With r2SCAN, we obtain for barium lanthanum magnesium sulfide (BaLa2MgS5) [I4/mcm] (uniaxially strained by -2% along [110]) an a-axis lattice constant of 7.961 Å, a c-axis length of 14.04 Å, a theoretical density of 4.480 g/cc, a mean distance to the closest neighbouring atom of 2.643 Å, a shortest bond length from Ba to its first coordination sphere of 3.403 Å and a longest Ba–neighbour distance in the first coordination sphere of 3.509 Å. With r2SCAN, we obtain for lithium lutetium yttrium selenide (Li2LuYSe4) [P2/m] a static εr of 18.6.